Task: estimate the DFT-PBE result for rhombohedral Li₂TaSbO₆ (space group No. 148).
Answer: unit cell volume (hexagonal axes) 324.2 Å³, number of formula units Z 3 and volume per atom 10.81 Å³

Task: estimate the PET-OMat-S (machine-learned potential) result for orthorhombic VHf₂NbO₈ (space group No. 35).
Answer: unit cell volume 292.8 Å³ and number of atoms in the cell 24